Calculated properties

Calculations on tetragonal NbAs (I4₁md, tetragonal) with r²SCAN yield a solar absorptance of an opaque sample of 49 %, a luminous transmittance of a 10 nm thick film of 23 %, an energy width ΔE of the hyperbolic window of 0.00 eV and a mean imaginary part of the interband dielectric function from 800 to 2500 nm of 27. Calculations on tetragonal URu₄B₄ (I4₁/acd, tetragonal) with r²SCAN yield a solar absorptance of an opaque sample of 42 %, a luminous transmittance of a 10 nm thick film of 15 %, an energy width ΔE of the hyperbolic window of 0.00 eV and a mean imaginary part of the interband dielectric function from 800 to 2500 nm of 39.